First-principles data

Within DFT-PBEsol, PtAu2 in I4/mmm is found to have a heat of formation of 0.04 eV per atom.
Within hybrid DFT (HSE06), sodium metaborate (NaBO2) in R-3c is found to have a heat of formation of -2.34 eV per atom. In experiments on it, the formation enthalpy is -471.8 kcal/mol for Na2B2O4 (298 K).
Within rev-vdW-DF2, tellurium tetrachloride (TeCl4) in C2/c is found to have a heat of formation of -0.76 eV per atom. Experiment gives TeCl4 (C2/c) a formation enthalpy of -326.4 kJ/mol (298 K).
Within PET-OMat-S (machine-learned potential), inverse perovskite Lu3InN is found to have a heat of formation of -1.04 eV per atom.
Within r²SCAN+U+rVV10, CsTlCo2Br8 in P-1 is found to have a heat of formation of -0.74 eV per atom.
Mg8Pt4Pd2ZnCu in P2/m was studied in DFT-PBEsol, where its heat of formation equals -0.62 eV per atom.
LaSc3O6 in P21/c was studied in DFT (r2SCAN), where its heat of formation equals -3.80 eV per atom.
Cu3NiO5 in P-1 was studied in r²SCAN+U, where its heat of formation equals -0.83 eV per atom.
barium triflate (BaC2S2O6F6) in C2/c was studied in r²SCAN+rVV10, where its heat of formation equals -1.90 eV per atom.
Er2MoO6 in C2/c was studied in DFT (r2SCAN), where its heat of formation equals -3.25 eV per atom.
Lu2Si2S7 in C2/m was studied in MACE-MPA-0 (machine-learned potential), where its heat of formation equals -1.14 eV per atom.
Nb2Ni3Si in R-3m was studied in DFT (r2SCAN), where its heat of formation equals -0.51 eV per atom.
Ag2AuIrCl8 in P-1 was studied in r²SCAN+rVV10, where its heat of formation equals -0.63 eV per atom.
Within DFT (r2SCAN), calcium selenate (CaSeO4) in I4_1/a is found to have a heat of formation of -1.81 eV per atom. As measured, CaSeO4 (phase not stated) has a formation enthalpy of -265.25 kcal/mol (298 K).
Within hybrid DFT (HSE06), CsRbMgI4 in Cmcm is found to have a heat of formation of -1.51 eV per atom.
A random solid solution of Ti0.5V3.5O7 in P1 was studied in r²SCAN+U, where its heat of formation equals -2.62 eV per atom.
HfTaSe4 in P2/m was studied in r²SCAN+rVV10, where its heat of formation equals -1.19 eV per atom.
HgCd3O4 in I-42m was studied in r²SCANh, where its heat of formation equals -0.91 eV per atom.
BaCa4Te5 in C2/m was studied in DFT (LDA) (remark: doubtful: it includes the strain energy of another functional's geometry), where its heat of formation equals -1.70 eV per atom.
KNa2HgF6 in R3 was studied in DFT (r2SCAN), where its heat of formation equals -2.28 eV per atom.
NaLi2VO4 in I-42m was studied in DFT (r2SCAN), where its heat of formation equals -2.48 eV per atom.
V2ZnN in P63/mmc (no spin) was studied in DFT (r2SCAN), where its heat of formation equals -0.75 eV per atom.
Zn6InGa6 in Immm was studied in DFT (r2SCAN), where its heat of formation equals 0.10 eV per atom.
Within optPBE-vdW, Pd7Cu4In in P-1 (remark: doubtful: it includes the strain energy of another functional's geometry) is found to have a heat of formation of -0.17 eV per atom.